r²SCAN+rVV10 and r²SCAN gives Sr2ZnSbAs (Cmc21) a maximum e33 over all directions of 0.26 C m⁻², a maximum d33 over all directions of 5.2 pC/N, a largest shear piezoelectric modulus d of 10.4 pC/N, an absolute value of the hydrostatic piezoelectric charge coefficient of 1.0 pC/N, a longitudinal g_max of 37.1 mV m/N and a largest squared electromechanical coupling coefficient for thickness vibration of 0.7 %. r2SCAN predicts that NbO2F (Cc) has a maximum e33 over all directions of 4.33 C m⁻², a longitudinal g_max of 92.6 mV m/N, a largest squared electromechanical coupling coefficient for thickness vibration of 34.7 %, a highest electromechanical coupling k² in the thickness-shear mode of 22.9 %, a maximum e31,f of a clamped film of 1.59 C m⁻² and a maximum piezoelectric energy-harvesting figure of merit (FOM) of 6.1 GPa. r2SCAN gives Y2Ti2O7 (yttrium dititanate) (Cmc21) a maximum e33 over all directions of 2.59 C m⁻², an absolute value of the hydrostatic piezoelectric charge coefficient of 10.3 pC/N, a longitudinal g_max of 99.0 mV m/N, a largest squared electromechanical coupling coefficient for thickness vibration of 14.5 %, a maximum e31,f of a clamped film of 5.01 C m⁻² and a maximum piezoelectric energy-harvesting figure of merit (FOM) of 52.3 GPa. r²SCAN+U and PBEsol+U gives Ba3TiMo2O9 (C2) a maximum e33 over all directions of 1.30 C m⁻², a maximum d33 over all directions of 4.9 pC/N, a largest shear piezoelectric modulus d of 8.7 pC/N, an absolute value of the hydrostatic piezoelectric charge coefficient of 4.4 pC/N, a longitudinal g_max of 16.5 mV m/N and a largest squared electromechanical coupling coefficient for thickness vibration of 1.9 %. r²SCAN+U and HSE06 gives CuCr4TiSe8 (F-43m) a maximum e33 over all directions of 0.30 C m⁻², a maximum d33 over all directions of 4.5 pC/N, a largest shear piezoelectric modulus d of 7.8 pC/N, an absolute value of the hydrostatic piezoelectric charge coefficient of 0.0 pC/N, a longitudinal g_max of 31.3 mV m/N and a largest squared electromechanical coupling coefficient for thickness vibration of 0.5 %. r²SCAN and PBEsol+U gives MnTiVSe2S2 (Cm) a maximum e33 over all directions of 0.55 C m⁻², a maximum d33 over all directions of 7.2 pC/N, a largest shear piezoelectric modulus d of 12.7 pC/N, an absolute value of the hydrostatic piezoelectric charge coefficient of 3.2 pC/N, a longitudinal g_max of 40.4 mV m/N and a largest squared electromechanical coupling coefficient for thickness vibration of 1.9 %. r2SCAN gives Li8TaNb7O24 (R3) a maximum e33 over all directions of 4.70 C m⁻², a maximum d33 over all directions of 37.8 pC/N, a largest shear piezoelectric modulus d of 75.4 pC/N, an absolute value of the hydrostatic piezoelectric charge coefficient of 6.3 pC/N, a longitudinal g_max of 69.8 mV m/N and a largest squared electromechanical coupling coefficient for thickness vibration of 26.5 %. r2SCAN predicts that BaSbAsO6 (P312) has a maximum e33 over all directions of 0.25 C m⁻², a maximum d33 over all directions of 2.5 pC/N, a largest shear piezoelectric modulus d of 5.7 pC/N, an absolute value of the hydrostatic piezoelectric charge coefficient of 0.0 pC/N, a longitudinal g_max of 25.1 mV m/N and a largest squared electromechanical coupling coefficient for thickness vibration of 0.3 %. r²SCAN+rVV10 and r²SCAN predicts that Au2GeS3 (Cmc21) has a maximum e33 over all directions of 0.10 C m⁻², a maximum d33 over all directions of 2.5 pC/N, a largest shear piezoelectric modulus d of 3.7 pC/N, an absolute value of the hydrostatic piezoelectric charge coefficient of 2.2 pC/N, a longitudinal g_max of 33.8 mV m/N and a largest squared electromechanical coupling coefficient for thickness vibration of 0.2 %. r2SCAN predicts that CaAu2F8 (I422) has a maximum e33 over all directions of 0.00 C m⁻², a maximum d33 over all directions of 0.0 pC/N, a largest shear piezoelectric modulus d of 0.4 pC/N, an absolute value of the hydrostatic piezoelectric charge coefficient of 0.0 pC/N, a longitudinal g_max of 0.0 mV m/N and a largest squared electromechanical coupling coefficient for thickness vibration of 0.0 %. r2SCAN gives YBi2ScO6 (R3) a maximum e33 over all directions of 4.56 C m⁻², a maximum d33 over all directions of 111 pC/N, a largest shear piezoelectric modulus d of 208 pC/N, an absolute value of the hydrostatic piezoelectric charge coefficient of 45.9 pC/N, a longitudinal g_max of 144 mV m/N and a largest squared electromechanical coupling coefficient for thickness vibration of 48.1 %. r2SCAN predicts that Bi2MgHfO6 (R3) has a maximum e33 over all directions of 4.94 C m⁻², a maximum d33 over all directions of 115 pC/N, a largest shear piezoelectric modulus d of 221 pC/N, an absolute value of the hydrostatic piezoelectric charge coefficient of 32.9 pC/N, a longitudinal g_max of 130 mV m/N and a largest squared electromechanical coupling coefficient for thickness vibration of 42.3 %. r2SCAN gives Ca5Ga6O14 (Cmc21) a maximum e33 over all directions of 0.11 C m⁻², a maximum d33 over all directions of 1.1 pC/N, a largest shear piezoelectric modulus d of 2.2 pC/N, an absolute value of the hydrostatic piezoelectric charge coefficient of 0.2 pC/N, a longitudinal g_max of 12.2 mV m/N and a largest squared electromechanical coupling coefficient for thickness vibration of 0.1 %. r2SCAN gives Ta2Ru3Sn2 (R3m) a maximum e33 over all directions of 1.24 C m⁻², a maximum d33 over all directions of 6.1 pC/N, a largest shear piezoelectric modulus d of 11.6 pC/N, an absolute value of the hydrostatic piezoelectric charge coefficient of 0.1 pC/N, a longitudinal g_max of 13.4 mV m/N and a largest squared electromechanical coupling coefficient for thickness vibration of 1.0 %. r2SCAN predicts that La2CuAlS5 (Cmc21) has a maximum e33 over all directions of 0.63 C m⁻², a maximum d33 over all directions of 9.6 pC/N, a largest shear piezoelectric modulus d of 11.8 pC/N, an absolute value of the hydrostatic piezoelectric charge coefficient of 0.1 pC/N, a longitudinal g_max of 47.2 mV m/N and a largest squared electromechanical coupling coefficient for thickness vibration of 1.7 %. r²SCAN+rVV10 and r²SCAN gives MgGa2Te2Se2 (C2) a maximum e33 over all directions of 0.15 C m⁻², a maximum d33 over all directions of 2.6 pC/N, a largest shear piezoelectric modulus d of 5.7 pC/N, an absolute value of the hydrostatic piezoelectric charge coefficient of 0.1 pC/N, a longitudinal g_max of 31.2 mV m/N and a largest squared electromechanical coupling coefficient for thickness vibration of 0.4 %.